Simulation summary

| compound | space group | theory | result |
|---|---|---|---|
| CdZnSi2Ge2O10 | #5 | MACE-MPA-0 (machine-learned potential) | unit cell volume (32 atoms) 353.3 Å³ |
| SiSe2 | P41212 | r2SCAN | conventional cell volume 263.7 Å³; number of atoms in the cell 12 |
| Ga2InBAs4 | #8 | GFN1-xTB (tight binding) | cell volume V (Z = 2) 338.8 Å³ |
| NbTaC | #69 | WC | unit cell volume 306.0 Å³; number of atoms in the cell 24 |
| InPt5P | #123 | MACE-MPA-0 (machine-learned potential) | cell volume V 112.5 Å³; number of formula units Z 1 |
| CrGaCu2O4 | #164 | r2SCAN+U | cell volume V (8 atoms) 87.12 Å³; volume per atom 10.89 Å³ |
| Tl2CdSiTe4 | I-42m | r2SCAN+rVV10 | unit-cell volume (Z = 2) 503.7 Å³ |
| RhIr3 | I4/mmm | r2SCAN | conventional cell volume 112.5 Å³; number of atoms in the cell 8 |
| Nb2Mo2O11 | R-3m | MACE-MPA-0+D3(BJ) (machine-learned potential) | volume of the conventional unit cell (hexagonal axes, Z = 3) 762.5 Å³; volume per atom 16.95 Å³ |
| half-Heusler HfPtGe | F-43m | PET-MAD-S 1.6 (machine-learned potential) | unit cell volume 229.4 Å³; number of formula units Z 4 |
| GaZnY | #44 | PBEsol | cell volume V 231.5 Å³; number of atoms in the cell 12 |
| SnPdScMg | #216 | SOGGA11 | unit cell volume (16 atoms) 327.8 Å³ |
| ZrSi2O6 | #5 | PBEsol | volume of the unit cell (18 atoms) 282.5 Å³ |
| NiCuLaGe2 | #119 | r2SCAN+rVV10 | unit cell volume 175.3 Å³; number of atoms in the cell 10 |
| hcp palladium | #194 | PBEsol | unit-cell volume (2 atoms) 29.20 Å³ |
| CrNiSe2 | P-3m1 | PBE | unit cell volume 66.30 Å³; number of formula units Z 1 |
| In7Pd2Sc | #139 | PBEsol | volume of the unit cell (Z = 2) 433.0 Å³ |
| Bi2S2BrCl | #25 | rVV10 | conventional cell volume (6 atoms) 178.7 Å³ |
| Hg5SSe4 | #160 | rMS-RPBEl | cell volume V (hexagonal axes) 884.7 Å³; number of formula units Z 3 |
| TaInSr2O6 | #225 | HSE06 | unit cell volume (40 atoms) 544.5 Å³ |
| ZnEu2BaO5 | #62 | HSE06+D3 | unit cell volume (36 atoms) 503.3 Å³ |
| 2H delafossite silver aluminate | - | PET-OMAD-S+D3(BJ) (machine-learned potential) | volume of the conventional unit cell (8 atoms) 85.80 Å³; volume per atom 10.72 Å³ |
| Ni4CoNb | #216 | PET-OMat-S (machine-learned potential) | unit cell volume (24 atoms) 287.7 Å³; volume per atom 11.99 Å³ |
| KIO3 | I-42m | r2SCAN | unit cell volume (Z = 8) 712.4 Å³ |
| Cd2Zn2KAs3 | #166 | PBEsol | unit cell volume (hexagonal axes) 570.5 Å³; number of atoms in the cell 24; volume per atom 23.77 Å³ |
| glaserite-type Cr2NaK3O8 | - | r2SCAN | unit cell volume (14 atoms) 219.8 Å³ |
| L12 GaFe3 | - | MACE-MPA-0 (machine-learned potential) | cell volume 49.04 Å³; number of formula units Z 1; volume per atom 12.26 Å³ |
| ZnSeF | C2 | HSE06 | volume of the conventional unit cell 273.9 Å³; number of formula units Z 4 |
| In2Fe | #69 | PBE | volume of the unit cell (Z = 8) 473.8 Å³; volume per atom 19.74 Å³ |
| Cu2SnS3 | Cc | WC | unit cell volume 476.2 Å³; number of atoms in the cell 24 |
| GaAlCO | #6 | PBE+D3(BJ) | unit cell volume 96.04 Å³; number of atoms in the cell 8 |
| BeZn4Se4Te | Imm2 | PBEsol | unit cell volume (Z = 2) 444.8 Å³ |